With DFT (r2SCAN), we obtain for ZrCuSiAs-type LaZnAsO (P4/nmm) an electron Frohlich coupling of 0.795, an electron polaron binding of 29 meV, an electron polaron mass of 0.29 m_e, a hole Frohlich coupling of 1.19, a hole polaron binding of 43 meV and a hole polaron mass of 0.59 m_e.
Calculations on Cu2ZnSiTe2S2 (C2) with DFT (r2SCAN) yield an electron Frohlich coupling of 0.208, an electron polaron binding of 6.7 meV, an electron polaron mass of 0.18 m_e, a hole Frohlich coupling of 0.483, a hole polaron binding of 16 meV and a mean longitudinal polar phonon of 32 meV.
With DFT (r2SCAN), we obtain for LiTaF6 (R-3) an electron Frohlich coupling of 18.6, a hole Frohlich coupling of 17.7 and a mean longitudinal polar phonon of 60 meV.
With r2SCAN+U, we obtain for LiInMo3O8 (P3m1) an electron Frohlich coupling of 2.53, an electron polaron binding of 172 meV, a hole Frohlich coupling of 2.68, a hole polaron binding of 184 meV and a mean longitudinal polar phonon of 66 meV.
Calculations on CaHfTeO6 (P-31c) with DFT (r2SCAN) yield an electron Frohlich coupling of 2.55, an electron polaron binding of 169 meV, an electron polaron mass of 1.2 m_e and a mean longitudinal polar phonon of 65 meV.
Calculations on orthorhombic SrGe2 with DFT (r2SCAN) yield an electron Frohlich coupling of 0.586, an electron polaron binding of 9.7 meV, an electron polaron mass of 0.49 m_e, a hole Frohlich coupling of 0.435, a hole polaron binding of 7.3 meV and a hole polaron mass of 0.30 m_e.
Calculations on SrLaAgSeS2 (Cmcm) with r2SCAN+rVV10 and r2SCAN yield an electron Frohlich coupling of 2.66, an electron polaron binding of 75 meV, an electron polaron mass of 2.1 m_e, a hole Frohlich coupling of 2.52, a hole polaron binding of 71 meV and a hole polaron mass of 2.1 m_e.
With DFT (r2SCAN), we obtain for KCO2N5 (P21/c) an electron Frohlich coupling of 17.4, a hole Frohlich coupling of 12.9 and a mean longitudinal polar phonon of 22 meV.
With DFT (r2SCAN), we obtain for MgIn2TiO6 (R3) an electron Frohlich coupling of 1.50, an electron polaron binding of 119 meV, an electron polaron mass of 0.62 m_e and a mean longitudinal polar phonon of 77 meV.
With r2SCAN+rVV10 and r2SCAN, we obtain for MgCdSe2 (Cm) an electron Frohlich coupling of 0.601, an electron polaron binding of 19 meV, an electron polaron mass of 0.18 m_e, a hole Frohlich coupling of 1.48 and a hole polaron binding of 47 meV.
With DFT (r2SCAN), we obtain for SrS2 (I4/mcm) an electron Frohlich coupling of 1.82, an electron polaron binding of 52 meV, an electron polaron mass of 0.86 m_e, a hole Frohlich coupling of 1.73, a hole polaron binding of 49 meV and a hole polaron mass of 0.77 m_e.
With r2SCAN+rVV10 and r2SCAN, we obtain for CaBi2Se4 (R-3m) an electron Frohlich coupling of 0.824, an electron polaron binding of 16 meV, an electron polaron mass of 0.25 m_e, a hole Frohlich coupling of 1.17, a hole polaron binding of 23 meV and a hole polaron mass of 0.57 m_e.
Calculations on Sr3GeSe4 (Pmm2) with r2SCAN+rVV10 and r2SCAN yield an electron Frohlich coupling of 3.15, an electron polaron binding of 57 meV, a hole Frohlich coupling of 3.38, a hole polaron binding of 61 meV and a mean longitudinal polar phonon of 17 meV.
Calculations on Ag2In2TeSe3 (C2) with r2SCAN+rVV10 and r2SCAN yield an electron Frohlich coupling of 0.171, an electron polaron binding of 3.9 meV, an electron polaron mass of 0.062 m_e, a hole Frohlich coupling of 0.384, a hole polaron binding of 8.7 meV and a mean longitudinal polar phonon of 22 meV.
With DFT (r2SCAN), we obtain for PbIn2S4 (Pnma) an electron Frohlich coupling of 2.14, an electron polaron binding of 58 meV, a hole Frohlich coupling of 2.41, a hole polaron binding of 65 meV and a mean longitudinal polar phonon of 26 meV.
Calculations on SrAg2SiSe2S2 (C2) with DFT (r2SCAN) yield an electron Frohlich coupling of 1.21, an electron polaron binding of 25 meV, an electron polaron mass of 0.31 m_e, a hole Frohlich coupling of 1.51, a hole polaron binding of 31 meV and a hole polaron mass of 0.52 m_e.
Calculations on Li2SiF6 (P321) with DFT (r2SCAN) yield an electron Frohlich coupling of 3.94, an electron polaron binding of 312 meV, an electron polaron mass of 1.7 m_e, a hole Frohlich coupling of 17.8 and a mean longitudinal polar phonon of 75 meV.
With DFT (r2SCAN), we obtain for spinel ZnAl2S4 an electron Frohlich coupling of 0.814, an electron polaron binding of 44 meV, an electron polaron mass of 0.49 m_e and a mean longitudinal polar phonon of 53 meV.
Calculations on Ba2YO3F (P4/nmm) with DFT (r2SCAN) yield an electron Frohlich coupling of 5.56 and a mean longitudinal polar phonon of 33 meV.
With DFT (r2SCAN), we obtain for Sr3(BO3)As (P63/mmc) an electron Frohlich coupling of 1.41, an electron polaron binding of 53 meV, an electron polaron mass of 0.36 m_e, a hole Frohlich coupling of 3.97, a hole polaron binding of 156 meV and a mean longitudinal polar phonon of 37 meV.
Calculations on Cu2O (I41/amd) with DFT (r2SCAN) yield an electron Frohlich coupling of 0.439, an electron polaron binding of 14 meV, an electron polaron mass of 0.79 m_e, a hole Frohlich coupling of 0.702, a hole polaron binding of 22 meV and a hole polaron mass of 2.7 m_e.
With DFT (r2SCAN), we obtain for Pb2NdAl3O8 (Pn-3m) an electron Frohlich coupling of 3.50, an electron polaron binding of 159 meV, a hole Frohlich coupling of 6.32 and a mean longitudinal polar phonon of 43 meV.
Calculations on ZnInAsTe (R3m) with r2SCAN+rVV10 and r2SCAN yield an electron Frohlich coupling of 0.113, an electron polaron binding of 2.9 meV, an electron polaron mass of 0.055 m_e, a hole Frohlich coupling of 0.366, a hole polaron binding of 9.4 meV and a hole polaron mass of 0.55 m_e.
With DFT (r2SCAN), we obtain for Sr2SnSe3F2 (Pnma) an electron Frohlich coupling of 2.12, an electron polaron binding of 62 meV, an electron polaron mass of 0.91 m_e and a mean longitudinal polar phonon of 28 meV.
With r2SCAN+rVV10 and r2SCAN, we obtain for LiSrBi (Pnma) an electron Frohlich coupling of 0.965, an electron polaron binding of 18 meV, an electron polaron mass of 0.59 m_e, a hole Frohlich coupling of 0.644, a hole polaron binding of 12 meV and a hole polaron mass of 0.24 m_e.
With r2SCAN+rVV10 and r2SCAN, we obtain for Ba3Sb2S7 (C2/c) an electron Frohlich coupling of 2.08, an electron polaron binding of 56 meV, an electron polaron mass of 1.2 m_e, a hole Frohlich coupling of 4.13, a hole polaron binding of 116 meV and a mean longitudinal polar phonon of 26 meV.
With DFT (r2SCAN), we obtain for Ba2CaC6O6N6 (R-3) an electron Frohlich coupling of 6.05, a hole Frohlich coupling of 10.8 and a mean longitudinal polar phonon of 43 meV.
Calculations on C12H10Cl2HgN2O4 (P-1) with r2SCAN+rVV10 and r2SCAN yield an electron Frohlich coupling of 7.88 and a mean longitudinal polar phonon of 30 meV.
Calculations on ZnSc2GeO6 (R3) with DFT (r2SCAN) yield an electron Frohlich coupling of 1.76, an electron polaron binding of 137 meV, an electron polaron mass of 0.73 m_e, a hole Frohlich coupling of 3.35, a hole polaron binding of 267 meV and a hole polaron mass of 3.9 m_e.
Calculations on LaC6N9 (Cmcm) with DFT (r2SCAN) yield an electron Frohlich coupling of 3.69, an electron polaron binding of 143 meV, an electron polaron mass of 2.7 m_e, a hole Frohlich coupling of 10.7 and a mean longitudinal polar phonon of 37 meV.
With DFT (r2SCAN), we obtain for CaBi2B4O10 (P-1) an electron Frohlich coupling of 5.95 and a mean longitudinal polar phonon of 52 meV.
With r2SCAN+rVV10 and r2SCAN, we obtain for PtP2S6 (C2) an electron Frohlich coupling of 0.197, an electron polaron binding of 8.4 meV, an electron polaron mass of 0.78 m_e, a hole Frohlich coupling of 0.282, a hole polaron binding of 12 meV and a hole polaron mass of 1.6 m_e.